Computed values

r2SCAN + spin-orbit coupling run on AlPSe₄ (P4̄2c), hole-type charge carriers finished: Seebeck coefficient at 900 K (doping 1e+18 per cm³) = 689 μV/K, Seebeck coefficient at 900 K (doping 1e+19 per cm³) = 491 μV/K, Seebeck coefficient at 900 K (doping 1e+20 per cm³) = 299 μV/K, Seebeck coefficient at 900 K (doping 1e+21 per cm³) = 136 μV/K
r2SCAN + spin-orbit coupling run on indium monophosphide, hole-type charge carriers finished: Seebeck coefficient at 900 K (doping 1e+18 per cm³) = 680 μV/K, Seebeck coefficient at 900 K (doping 1e+19 per cm³) = 488 μV/K, Seebeck coefficient at 900 K (doping 1e+20 per cm³) = 294 μV/K, Seebeck coefficient at 900 K (doping 1e+21 per cm³) = 123 μV/K
HSE06 + spin-orbit coupling run on TaSiAs (P4/nmm), hole-type charge carriers finished: Seebeck coefficient at 900 K (doping 1e+18 per cm³) = 0 μV/K, Seebeck coefficient at 900 K (doping 1e+19 per cm³) = 0 μV/K, Seebeck coefficient at 900 K (doping 1e+20 per cm³) = 1 μV/K, Seebeck coefficient at 900 K (doping 1e+21 per cm³) = 12 μV/K
HSE06 + spin-orbit coupling run on molybdenum sulfoselenide (P6̄m2), hole-type charge carriers finished: Seebeck coefficient at 900 K (doping 1e+18 per cm³) = 415 μV/K, Seebeck coefficient at 900 K (doping 1e+19 per cm³) = 471 μV/K, Seebeck coefficient at 900 K (doping 1e+20 per cm³) = 280 μV/K, Seebeck coefficient at 900 K (doping 1e+21 per cm³) = 115 μV/K
r2SCAN + spin-orbit coupling run on β-silver vanadium trioxide (Cm), n-type carriers finished: Seebeck coefficient at 900 K (doping 1e+18 per cm³) = -819 μV/K, Seebeck coefficient at 900 K (doping 1e+19 per cm³) = -622 μV/K, Seebeck coefficient at 900 K (doping 1e+20 per cm³) = -424 μV/K, Seebeck coefficient at 900 K (doping 1e+21 per cm³) = -227 μV/K
HSE06 + spin-orbit coupling run on Sr2YSbO6 (P21/c), electrons finished: Seebeck coefficient at 900 K (doping 1e+18 per cm³) = -562 μV/K, Seebeck coefficient at 900 K (doping 1e+19 per cm³) = -367 μV/K, Seebeck coefficient at 900 K (doping 1e+20 per cm³) = -200 μV/K, Seebeck coefficient at 900 K (doping 1e+21 per cm³) = -103 μV/K
HSE06 + spin-orbit coupling run on AgSnF₅ (C2/c), n-type carriers finished: Seebeck coefficient at 900 K (doping 1e+18 per cm³) = -555 μV/K, Seebeck coefficient at 900 K (doping 1e+19 per cm³) = -358 μV/K, Seebeck coefficient at 900 K (doping 1e+20 per cm³) = -172 μV/K
r2SCAN + spin-orbit coupling run on Ba₄SrAu₂O₈ (I4/mmm), n-type carriers finished: Seebeck coefficient at 900 K (doping 1e+18 per cm³) = -640 μV/K, Seebeck coefficient at 900 K (doping 1e+19 per cm³) = -442 μV/K, Seebeck coefficient at 900 K (doping 1e+20 per cm³) = -251 μV/K, Seebeck coefficient at 900 K (doping 1e+21 per cm³) = -95 μV/K
HSE06 + spin-orbit coupling run on YSb₃S₆ (P2₁/m), n-type carriers finished: Seebeck coefficient at 900 K (doping 1e+18 per cm³) = -587 μV/K, Seebeck coefficient at 900 K (doping 1e+19 per cm³) = -389 μV/K, Seebeck coefficient at 900 K (doping 1e+20 per cm³) = -193 μV/K, Seebeck coefficient at 900 K (doping 1e+21 per cm³) = -56 μV/K
r2SCAN + spin-orbit coupling run on SmMgTl (P-62m), electrons (remark: The undoped crystal's own electrons and holes change the coefficient by 10 μV/K or more up to 10²⁰ per cm³ at 300 K, up to 10²¹ at 600 K and up to 10²¹ at 900 K, and the second set's often at heavier doping and lower temperature too. Those values hang on the overlap, and on giving electrons and holes the same relaxation time. r2SCAN can close a real gap. In the DFT code and without spin-orbit coupling, HSE06 gives these bands no gap) finished: Seebeck coefficient at 900 K (doping 1e+18 per cm³) = -22 μV/K, Seebeck coefficient at 900 K (doping 1e+19 per cm³) = -23 μV/K, Seebeck coefficient at 900 K (doping 1e+20 per cm³) = -33 μV/K, Seebeck coefficient at 900 K (doping 1e+21 per cm³) = -74 μV/K
r2SCAN + spin-orbit coupling run on Mg₂OsH₆ (Fm3̄m), hole-type charge carriers (remark: The holes are so heavy that they may hop rather than move in bands, which the calculation assumes) finished: Seebeck coefficient at 900 K (doping 1e+18 per cm³) = 891 μV/K, Seebeck coefficient at 900 K (doping 1e+19 per cm³) = 693 μV/K, Seebeck coefficient at 900 K (doping 1e+20 per cm³) = 495 μV/K, Seebeck coefficient at 900 K (doping 1e+21 per cm³) = 296 μV/K
r2SCAN + spin-orbit coupling run on C₆H₈BKN₄ (Cmc2₁), n-type carriers finished: Seebeck coefficient at 900 K (doping 1e+18 per cm³) = -723 μV/K, Seebeck coefficient at 900 K (doping 1e+19 per cm³) = -525 μV/K, Seebeck coefficient at 900 K (doping 1e+20 per cm³) = -328 μV/K, Seebeck coefficient at 900 K (doping 1e+21 per cm³) = -138 μV/K
HSE06 + spin-orbit coupling run on niobium oxide phosphate (Pna2₁), hole-type charge carriers finished: Seebeck coefficient at 900 K (doping 1e+18 per cm³) = 790 μV/K, Seebeck coefficient at 900 K (doping 1e+19 per cm³) = 592 μV/K, Seebeck coefficient at 900 K (doping 1e+20 per cm³) = 393 μV/K, Seebeck coefficient at 900 K (doping 1e+21 per cm³) = 196 μV/K
r2SCAN + spin-orbit coupling run on C12H12F4O8Zn (P-1), electrons finished: Seebeck coefficient at 900 K (doping 1e+18 per cm³) = -720 μV/K, Seebeck coefficient at 900 K (doping 1e+19 per cm³) = -522 μV/K, Seebeck coefficient at 900 K (doping 1e+20 per cm³) = -322 μV/K, Seebeck coefficient at 900 K (doping 1e+21 per cm³) = -111 μV/K
r2SCAN + spin-orbit coupling run on CdC2H3PO3·H2O (Pmn21), electrons finished: Seebeck coefficient at 900 K (doping 1e+18 per cm³) = -773 μV/K, Seebeck coefficient at 900 K (doping 1e+19 per cm³) = -574 μV/K, Seebeck coefficient at 900 K (doping 1e+20 per cm³) = -376 μV/K, Seebeck coefficient at 900 K (doping 1e+21 per cm³) = -182 μV/K
r2SCAN + spin-orbit coupling run on MgCuP (Pnma), hole-type charge carriers (remark: The undoped crystal's own electrons and holes change the coefficient by 10 μV/K or more up to 10¹⁸ per cm³ at 300 K, up to 10¹⁹ at 600 K and up to 10²⁰ at 900 K, and the second set's often at heavier doping and lower temperature too. Those values, of which some even have their sign reversed, hang on the gap, and on giving electrons and holes the same relaxation time. r2SCAN usually makes a gap too narrow. HSE06 gives these bands a gap of 0.50 eV) finished: Seebeck coefficient at 900 K (doping 1e+18 per cm³) = -5 μV/K, Seebeck coefficient at 900 K (doping 1e+19 per cm³) = 48 μV/K, Seebeck coefficient at 900 K (doping 1e+20 per cm³) = 200 μV/K, Seebeck coefficient at 900 K (doping 1e+21 per cm³) = 88 μV/K
r2SCAN + spin-orbit coupling run on antifluorite sodium monoxide, hole-type charge carriers (remark: The holes are so heavy that they may hop rather than move in bands, which the calculation assumes) finished: Seebeck coefficient at 900 K (doping 1e+18 per cm³) = 1001 μV/K, Seebeck coefficient at 900 K (doping 1e+19 per cm³) = 803 μV/K, Seebeck coefficient at 900 K (doping 1e+20 per cm³) = 605 μV/K, Seebeck coefficient at 900 K (doping 1e+21 per cm³) = 406 μV/K
r2SCAN + spin-orbit coupling run on rubidium guanidinate (Pnma), hole-type charge carriers finished: Seebeck coefficient at 900 K (doping 1e+18 per cm³) = 755 μV/K, Seebeck coefficient at 900 K (doping 1e+19 per cm³) = 556 μV/K, Seebeck coefficient at 900 K (doping 1e+20 per cm³) = 359 μV/K, Seebeck coefficient at 900 K (doping 1e+21 per cm³) = 165 μV/K
HSE06 + spin-orbit coupling run on LaPdScTe3 (P21/m), holes finished: Seebeck coefficient at 900 K (doping 1e+18 per cm³) = -17 μV/K, Seebeck coefficient at 900 K (doping 1e+19 per cm³) = -10 μV/K, Seebeck coefficient at 900 K (doping 1e+20 per cm³) = 50 μV/K, Seebeck coefficient at 900 K (doping 1e+21 per cm³) = 31 μV/K
r2SCAN + spin-orbit coupling run on SnSiP3 (Pnma), electrons (remark: The undoped crystal's own electrons and holes change the coefficient by 10 μV/K or more up to 10²¹ per cm³ at 300 K, up to 10²¹ at 600 K and up to 10²¹ at 900 K, and the second set's often at heavier doping and lower temperature too. Those values hang on the overlap, and on giving electrons and holes the same relaxation time. r2SCAN can close a real gap. HSE06 gives these bands no gap) finished: Seebeck coefficient at 900 K (doping 1e+18 per cm³) = -4 μV/K, Seebeck coefficient at 900 K (doping 1e+19 per cm³) = -4 μV/K, Seebeck coefficient at 900 K (doping 1e+20 per cm³) = -3 μV/K, Seebeck coefficient at 900 K (doping 1e+21 per cm³) = -1 μV/K
r2SCAN + spin-orbit coupling run on NaCl-type erbium monoantimonide, n-type carriers (remark: The undoped crystal's own electrons and holes change the coefficient by 10 μV/K or more up to 10²⁰ per cm³ at 300 K, up to 10²¹ at 600 K and up to 10²¹ at 900 K, and the second set's often at heavier doping and lower temperature too. Those values hang on the overlap, and on giving electrons and holes the same relaxation time. r2SCAN can close a real gap. In the DFT code and without spin-orbit coupling, HSE06 gives these bands no gap) finished: Seebeck coefficient at 900 K (doping 1e+18 per cm³) = -18 μV/K, Seebeck coefficient at 900 K (doping 1e+19 per cm³) = -18 μV/K, Seebeck coefficient at 900 K (doping 1e+20 per cm³) = -20 μV/K, Seebeck coefficient at 900 K (doping 1e+21 per cm³) = -27 μV/K
r2SCAN + spin-orbit coupling run on germanium, hole-type charge carriers (remark: The undoped crystal's own electrons and holes change the coefficient by 10 μV/K or more up to 10¹⁹ per cm³ at 600 K and up to 10¹⁹ at 900 K, and the second set's often at heavier doping and lower temperature too. Those values, of which some even have their sign reversed, hang on the gap, and on giving electrons and holes the same relaxation time. r2SCAN usually makes a gap too narrow. HSE06 gives these bands a gap of 0.69 eV) finished: Seebeck coefficient at 900 K (doping 1e+18 per cm³) = -131 μV/K, Seebeck coefficient at 900 K (doping 1e+19 per cm³) = 102 μV/K, Seebeck coefficient at 900 K (doping 1e+20 per cm³) = 201 μV/K, Seebeck coefficient at 900 K (doping 1e+21 per cm³) = 78 μV/K
HSE06 + spin-orbit coupling run on titanium niobium phosphate (R3c), n-type carriers (remark: The electrons are so heavy that they may hop rather than move in bands, which the calculation assumes) finished: Seebeck coefficient at 900 K (doping 1e+18 per cm³) = -835 μV/K, Seebeck coefficient at 900 K (doping 1e+19 per cm³) = -637 μV/K, Seebeck coefficient at 900 K (doping 1e+20 per cm³) = -438 μV/K, Seebeck coefficient at 900 K (doping 1e+21 per cm³) = -241 μV/K
r2SCAN + spin-orbit coupling run on TiSn₂O₄ (P4₂/mbc), hole-type charge carriers (remark: The undoped crystal's own electrons and holes change the coefficient by 10 μV/K or more up to 10¹⁸ per cm³ at 900 K, and the second set's often at heavier doping and lower temperature too. Those values hang on the gap, and on giving electrons and holes the same relaxation time. r2SCAN usually makes a gap too narrow) finished: Seebeck coefficient at 900 K (doping 1e+18 per cm³) = 677 μV/K, Seebeck coefficient at 900 K (doping 1e+19 per cm³) = 538 μV/K, Seebeck coefficient at 900 K (doping 1e+20 per cm³) = 341 μV/K, Seebeck coefficient at 900 K (doping 1e+21 per cm³) = 150 μV/K
r2SCAN + spin-orbit coupling run on Ba₈Bi₄O₁₇ (P1), hole-type charge carriers (remark: The undoped crystal's own electrons and holes change the coefficient by 10 μV/K or more up to 10¹⁸ per cm³ at 900 K, and the second set's often at heavier doping and lower temperature too. Those values hang on the gap, and on giving electrons and holes the same relaxation time. r2SCAN usually makes a gap too narrow. HSE06 gives these bands a gap of 1.60 eV) finished: Seebeck coefficient at 900 K (doping 1e+18 per cm³) = 562 μV/K, Seebeck coefficient at 900 K (doping 1e+19 per cm³) = 388 μV/K, Seebeck coefficient at 900 K (doping 1e+20 per cm³) = 190 μV/K, Seebeck coefficient at 900 K (doping 1e+21 per cm³) = 13 μV/K
r2SCAN + spin-orbit coupling run on InV₃O₉ (C2/c), hole-type charge carriers (remark: The holes are so heavy that they may hop rather than move in bands, which the calculation assumes) finished: Seebeck coefficient at 900 K (doping 1e+18 per cm³) = 853 μV/K, Seebeck coefficient at 900 K (doping 1e+19 per cm³) = 655 μV/K, Seebeck coefficient at 900 K (doping 1e+20 per cm³) = 457 μV/K, Seebeck coefficient at 900 K (doping 1e+21 per cm³) = 261 μV/K
r2SCAN + spin-orbit coupling run on Lu₃TaO₇ (C222₁), n-type carriers finished: Seebeck coefficient at 900 K (doping 1e+18 per cm³) = -774 μV/K, Seebeck coefficient at 900 K (doping 1e+19 per cm³) = -576 μV/K, Seebeck coefficient at 900 K (doping 1e+20 per cm³) = -378 μV/K, Seebeck coefficient at 900 K (doping 1e+21 per cm³) = -186 μV/K
HSE06 + spin-orbit coupling run on TaSbO₅ (C2/c), n-type carriers finished: Seebeck coefficient at 900 K (doping 1e+18 per cm³) = -664 μV/K, Seebeck coefficient at 900 K (doping 1e+19 per cm³) = -466 μV/K, Seebeck coefficient at 900 K (doping 1e+20 per cm³) = -273 μV/K, Seebeck coefficient at 900 K (doping 1e+21 per cm³) = -114 μV/K
r2SCAN + spin-orbit coupling run on Ga₈BiAs₇ (F4̄3m), hole-type charge carriers (remark: The undoped crystal's own electrons and holes change the coefficient by 10 μV/K or more up to 10¹⁹ per cm³ at 300 K, up to 10¹⁹ at 600 K and up to 10²⁰ at 900 K, and the second set's often at heavier doping and lower temperature too. Those values, of which some even have their sign reversed, hang on the gap, and on giving electrons and holes the same relaxation time. r2SCAN can close a real gap) finished: Seebeck coefficient at 900 K (doping 1e+18 per cm³) = -51 μV/K, Seebeck coefficient at 900 K (doping 1e+19 per cm³) = 46 μV/K, Seebeck coefficient at 900 K (doping 1e+20 per cm³) = 179 μV/K, Seebeck coefficient at 900 K (doping 1e+21 per cm³) = 69 μV/K
r2SCAN + spin-orbit coupling run on CsBi₂Br₇ (P1̄), n-type carriers finished: Seebeck coefficient at 900 K (doping 1e+18 per cm³) = -720 μV/K, Seebeck coefficient at 900 K (doping 1e+19 per cm³) = -522 μV/K, Seebeck coefficient at 900 K (doping 1e+20 per cm³) = -322 μV/K, Seebeck coefficient at 900 K (doping 1e+21 per cm³) = -109 μV/K
HSE06 + spin-orbit coupling run on Sr₃Sc₂TeO₉ (P3̄m1), hole-type charge carriers finished: Seebeck coefficient at 900 K (doping 1e+18 per cm³) = 797 μV/K, Seebeck coefficient at 900 K (doping 1e+19 per cm³) = 599 μV/K, Seebeck coefficient at 900 K (doping 1e+20 per cm³) = 402 μV/K, Seebeck coefficient at 900 K (doping 1e+21 per cm³) = 214 μV/K
HSE06 + spin-orbit coupling run on MgZr₂O₅ (Cmcm), hole-type charge carriers finished: Seebeck coefficient at 900 K (doping 1e+18 per cm³) = 831 μV/K, Seebeck coefficient at 900 K (doping 1e+19 per cm³) = 633 μV/K, Seebeck coefficient at 900 K (doping 1e+20 per cm³) = 435 μV/K, Seebeck coefficient at 900 K (doping 1e+21 per cm³) = 243 μV/K